Computed values

When CuNi2IO6 [R3] is calculated with PET-OMat-S (machine-learned potential), the unit-cell volume (hexagonal axes, Z = 3) is 332.7 Å³.